r²SCAN+rVV10 with HSE06 band edges predicts that the Li_Cd defect in chalcopyrite cadmium germanium arsenide (I-42d, no. 122) has an ε(0/-) − Ev of 0.01 eV and an Ec − ε(0/-) of 0.51 eV.

vdW-DF-cx predicts that Ti3FeTe6 (R-3, no. 148) has a calculated energy gap of 0.00 eV.